Computed values

## C13H11N3O [P-1]
r2SCAN+rVV10 results
dE_g/dP: -57.8 meV/GPa
calculated band-gap deformation potential dE_g/d ln V: 0.68 eV
calculated dE_g^dir/d ln V: 0.65 eV
B: 11.7 GPa

## BiZnO3 [R3]
DFT-r2SCAN results
dE_g/dP: 1.4 meV/GPa
calculated band-gap deformation potential dE_g/d ln V: -0.18 eV
calculated dE_g^dir/d ln V: -2.55 eV
B: 129 GPa

## Ba2LaNbO6 [C2/m]
DFT-r2SCAN results
dE_g/dP: 12.0 meV/GPa
calculated band-gap deformation potential dE_g/d ln V: -1.55 eV
calculated dE_g^dir/d ln V: -2.99 eV
B: 128 GPa

## C10H9ClO3 [P-1]
r2SCAN+rVV10 results
dE_g/dP: -72.6 meV/GPa
calculated band-gap deformation potential dE_g/d ln V: 0.98 eV
calculated dE_g^dir/d ln V: 1.02 eV
B: 13.4 GPa

## Rb2Cu2ThTe4 [C2/m]
r2SCAN+rVV10 results
dE_g/dP: -67.9 meV/GPa
calculated band-gap deformation potential dE_g/d ln V: 2.15 eV
calculated dE_g^dir/d ln V: 2.15 eV
B: 31.7 GPa

## GaNbF6 [R-3]
DFT-r2SCAN results
dE_g/dP: -299 meV/GPa
calculated band-gap deformation potential dE_g/d ln V: 2.41 eV
calculated dE_g^dir/d ln V: 2.41 eV
B: 8.1 GPa

## Zr(HPO3)2 [P-3]
r2SCAN+rVV10 results
dE_g/dP: -11.0 meV/GPa
calculated band-gap deformation potential dE_g/d ln V: 0.25 eV
calculated dE_g^dir/d ln V: 0.25 eV
B: 22.4 GPa

## BaAl2O4 [Ama2]
DFT-r2SCAN results
dE_g/dP: 37.7 meV/GPa
calculated band-gap deformation potential dE_g/d ln V: -3.37 eV
calculated dE_g^dir/d ln V: -3.37 eV
B: 89.3 GPa

## TiSnO4 [Cmmm]
DFT-r2SCAN results
dE_g/dP: 16.9 meV/GPa
calculated band-gap deformation potential dE_g/d ln V: -3.68 eV
calculated dE_g^dir/d ln V: -3.68 eV
B: 217 GPa

## Ba(OH)2·H2O [Pmc2_1]
r2SCAN+rVV10 results
dE_g/dP: 56.9 meV/GPa
calculated band-gap deformation potential dE_g/d ln V: -2.24 eV
calculated dE_g^dir/d ln V: -2.34 eV
B: 39.4 GPa

## Ga4Te3 [Pnnm]
r2SCAN+rVV10 results
dE_g/dP: -43.9 meV/GPa
calculated band-gap deformation potential dE_g/d ln V: 1.42 eV
calculated dE_g^dir/d ln V: 1.44 eV
B: 32.4 GPa

## Tl6Si2O7 [P-3]
DFT-r2SCAN results
dE_g/dP: -264 meV/GPa
calculated band-gap deformation potential dE_g/d ln V: 5.40 eV
calculated dE_g^dir/d ln V: 5.67 eV
B: 20.4 GPa

## ZnMnSe2 [P3m1]
DFT-r2SCAN results
dE_g/dP: 49.4 meV/GPa
calculated band-gap deformation potential dE_g/d ln V: -2.84 eV
calculated dE_g^dir/d ln V: -3.01 eV
relative change in magnetic moment per unit volumetric strain, (dM/M)/(dV/V): 0.16
B: 57.5 GPa
lab value: Zn0.5Mn0.5Se (alloy): bulk modulus 55 GPa (ultrasonic)

## LaAg2BiS4 [P2/m]
DFT-r2SCAN results
dE_g/dP: -54.0 meV/GPa
calculated band-gap deformation potential dE_g/d ln V: 3.28 eV
calculated dE_g^dir/d ln V: 0.74 eV
B: 60.7 GPa

## Mg5CrS6 [C2/m]
DFT-r2SCAN results
dE_g/dP: -12.3 meV/GPa
calculated band-gap deformation potential dE_g/d ln V: 0.99 eV
calculated dE_g^dir/d ln V: 0.94 eV
relative change in magnetic moment per unit volumetric strain, (dM/M)/(dV/V): 0.09
B: 80.6 GPa

## Pd3As2S8 [P-3m1]
r2SCAN+rVV10 results
dE_g/dP: -190 meV/GPa
calculated band-gap deformation potential dE_g/d ln V: 3.95 eV
calculated dE_g^dir/d ln V: 3.71 eV
B: 20.8 GPa